| Compound | Space group | Method | Remark | Result |
|---|---|---|---|---|
| In5Al3N8 | Cmm2 | DFT-PBEsol | - | volume of the conventional unit cell 429.2 Å³; number of formula units Z 2; volume per atom 13.41 Å³ |
| hexagonal Cr6 Ge5 Sb1 Ti6 | P-62m | DFT (r2SCAN) | - | cell volume V (18 atoms) 281.5 Å³ |
| tetragonal perovskite SrHfO3 | - | MACE-MPA-0+D3(BJ) (machine-learned potential) | - | volume of the unit cell 274.0 Å³; number of formula units Z 4 |
| monoclinic Au1 Bi2 Ge1 Se5 | P2/m | r2SCAN+rVV10 | - | volume of the unit cell 483.8 Å³; number of atoms in the cell 18; volume per atom 26.88 Å³ |
| trigonal As2 La1 Mg1 Ni2 | P-3m1 | SevenNet-l3i5 (machine-learned potential) | - | cell volume 105.3 Å³; number of atoms in the cell 6 |
| hexagonal P3 Sm1 Zn3 | P6_3/mmc | DFT (r2SCAN) | - | unit cell volume (14 atoms) 276.1 Å³ |
| Ca4AsSe2Cl | I4/mmm | DFT-PBEsol | - | volume of the conventional unit cell (Z = 2) 402.7 Å³; volume per atom 25.17 Å³ |
| BeZnSnGeAs4 | I-4 | DFT (r2SCAN) | - | unit cell volume 358.2 Å³; number of atoms in the cell 16 |
| MgSnF6 | R-3 | DFT (r2SCAN) | - | cell volume (hexagonal axes, Z = 3) 321.8 Å³ |
| tetragonal Pt1 Rh2 Zr3 | P4/mmm | MS-PBEl | - | cell volume (6 atoms) 107.7 Å³ |
| Tl2CuAsO4 | P21/c | DFT (r2SCAN) | - | unit cell volume 554.2 Å³; number of atoms in the cell 32; volume per atom 17.32 Å³ |
| tetragonal O2 V1 | I4_1/amd | MACE-MPA-0 (machine-learned potential) | - | unit cell volume (12 atoms) 138.6 Å³; volume per atom 11.55 Å³ |
| Ti2CoIr2CuGa2 | P-4m2 | DFT (r2SCAN) | - | cell volume 110.0 Å³; number of formula units Z 1; volume per atom 13.75 Å³ |
| orthorhombic Ca1 O8 Sr1 Y4 | Amm2 | DFT (r2SCAN) | - | unit cell volume (28 atoms) 406.2 Å³; volume per atom 14.51 Å³ |
| KTcO4 | P21/c | r2SCAN+rVV10 | - | volume of the conventional unit cell 412.1 Å³; number of formula units Z 4; volume per atom 17.17 Å³ |
| LiMnRuO4 | Imma | r2SCAN+U | - | unit cell volume (28 atoms) 298.5 Å³; volume per atom 10.66 Å³ |
| monoclinic Mo1 Sn1 Te4 | P2/m | vdW-DF | - | unit-cell volume 200.9 Å³; number of atoms in the cell 6 |
| cubic Bi1 Na1 Tl2 | Fm-3m | DFT (r2SCAN) | - | cell volume 485.6 Å³; number of formula units Z 4; volume per atom 30.35 Å³ |
| H3OCl | R3m | HSE06+D3 | doubtful: two programs disagree under rVV10 | volume of the conventional unit cell (hexagonal axes) 174.5 Å³; number of formula units Z 3; volume per atom 11.64 Å³ |
| tetragonal As1 La2 O2 Sb1 Zn2 | P4mm | DFT-PBEsol | - | conventional cell volume 155.8 Å³; number of formula units Z 1; volume per atom 19.48 Å³ |
| L12 ScAl3 | - | PET-OMATPES (a learned potential that was trained on r2SCAN), at its own relaxed structure and not DFT's | - | volume of the unit cell (4 atoms) 68.20 Å³ |
| rhombohedral Ba4 O12 Re2 Ti1 | R-3m | r2SCAN+U | - | cell volume (hexagonal axes) 779.2 Å³; number of formula units Z 3; volume per atom 13.67 Å³ |
| Sr2CN2H2 | P-3m1 | PET-MAD-S 1.6 (machine-learned potential) | - | unit cell volume 117.9 Å³; number of atoms in the cell 7 |
| BaSc2S4O12 | P-1 | hybrid DFT (HSE06) | - | cell volume (19 atoms) 289.0 Å³; volume per atom 15.21 Å³ |
| A15 Ti3Hg | - | DFT (r2SCAN) | - | volume of the conventional unit cell (Z = 2) 138.6 Å³ |
| orthorhombic C1 Ge7 | Pmn2_1 | GFN1-xTB (tight binding) | - | unit cell volume (Z = 2) 341.2 Å³ |
| Mg5GaSn | P4/mmm | DFT (LDA) | - | volume of the conventional unit cell 152.8 Å³; number of atoms in the cell 7 |
| tetragonal Ni3 Si4 Th2 Zn1 | P-4m2 | DFT (r2SCAN) | - | unit-cell volume 160.5 Å³; number of formula units Z 1 |
| trigonal Al1 Hf1 In1 S5 | P-3m1 | r2SCAN+rVV10 | - | cell volume V (16 atoms) 356.5 Å³ |
| rhombohedral Ge2 Se1 Te1 | R-3m | DFT-PBEsol | - | volume of the conventional unit cell (hexagonal axes) 292.4 Å³; number of formula units Z 3; volume per atom 24.36 Å³ |
| monoclinic Br6 Cs1 Ge2 Rb1 | Pm | PET-MAD-S 1.6 (machine-learned potential) | - | unit-cell volume (10 atoms) 378.4 Å³ |
| tetragonal Hf1 O6 Sr2 Ti1 | P4/mmm | SevenNet-0 (machine-learned potential) | - | unit cell volume 132.4 Å³; number of atoms in the cell 10 |